1. WMoS<sub>4</sub> (P-6m2): PBE+D3(BJ) cell volume V 104.0 Å³, number of formula units Z 1, volume per atom 17.34 Å³